Computed values

Crystal	Space group	Method	Remark	Result
silver chromium vanadium sulfide (Ag2CrV2S6)	C2/m, No. 12	r²SCAN	-	effective electron mass at 4° to the a direction 1.5 mₑ; electron m* (∥ b) 2.3 mₑ; effective electron mass at 4° to the ab-plane normal 20 mₑ
beryllium arsenide (BeAs2)	P21/c, No. 14	r²SCAN	-	C11 130 GPa; C12 45.8 GPa; C13 36.5 GPa; C22 147 GPa; C23 21.2 GPa; C33 157 GPa
AuAt	F-43m, No. 216	r²SCAN	without LO-TO splitting	highest Γ-point phonon frequency 51 cm⁻¹
Sc4InSiN2	P-6m2, No. 187	r²SCAN	-	unscreened Drude plasma frequency ħω_p 3.93 eV; lowest of the three principal unscreened plasma energies 1.21 eV; lowest plasmon energy 13.37 eV; plasmonic figure of merit −ε′/ε″ at 633 nm 0.12; solar absorptance α_s (opaque) 45 %